* Ag3NO4 (P-43m): WC density of states within about 0.2 eV of the Fermi level 0.111 states/eV per atom
* WZr2TiN2 (Amm2): LDA density of states within about 0.2 eV of the Fermi level 0.588 states/eV per atom
* TiZrCu2 (P4mm), on the lattice of HfZrCu2: GGA-PBEsol density of states within about 0.2 eV of the Fermi level 0.679 states/eV per atom, mean Fermi velocity 3.860 10⁵ m/s
* In2 Pd1 Sc1 (No. 12), (110) slab, thickness t = 6.7 Å: r²SCAN (remark: doubtful) density of states within about 0.2 eV of the Fermi level 0.793 states/eV per atom
* Hf5 Mn4 Ru1 (No. 123): HSE (remark: doubtful: it relaxed to a cell whose proportions differ from the given one's by over 8%) density of states within about 0.2 eV of the Fermi level 0.351 states/eV per atom, spin polarisation near the Fermi level -9.76 %, largest spin moment on one atom 4.373 μB
* Co3 Cr1 S4 (No. 215), (001) in-plane biaxial strain of -1%: r²SCAN (remark: doubtful: the average over energy may be far from the value at the Fermi level itself, and can even change the other way) density of states within about 0.2 eV of the Fermi level 0.810 states/eV per atom
* Co2 Ni1 Si2 (No. 160): HSE density of states within about 0.2 eV of the Fermi level 0.336 states/eV per atom
* Au1 In2 Ni2 (No. 156): LDA density of states within about 0.2 eV of the Fermi level 0.521 states/eV per atom
* Ga2 In2 N3 Sb1 (No. 160), at 8 GPa: HSE12 density of states within about 0.2 eV of the Fermi level 0.069 states/eV per atom
* Ca1 Ge1 N1 (No. 129): SOGGA density of states within about 0.2 eV of the Fermi level 0.175 states/eV per atom, Drude plasma energy (mean over directions) 5.478 eV, Drude plasma energy (in the basal plane) 6.577 eV, Drude plasma energy (along c) 1.866 eV, resistivity times mean free path, ρλ (mean over directions) 17.89 10⁻¹⁶ Ω m², resistivity times mean free path, ρλ (in the basal plane) 12.65 10⁻¹⁶ Ω m²
* Al2 Si2 Zr1 (No. 164): GGA-PBEsol density of states within about 0.2 eV of the Fermi level 0.254 states/eV per atom, shear modulus (Hill average) 48.45 GPa, Young's modulus (Hill average) 125.7 GPa, elastic constant C11 157.7 GPa, elastic constant C12 77.85 GPa, elastic constant C13 74.09 GPa
* Mg1 Zn1 Zr1 (No. 129), (001) plane strained biaxially by +3.6%, remaining dimensions unchanged: HSE12s density of states within about 0.2 eV of the Fermi level 0.572 states/eV per atom, energy relative to the unstrained cell 21.62 meV/atom, mean in-plane stress, positive in tension 4.072 GPa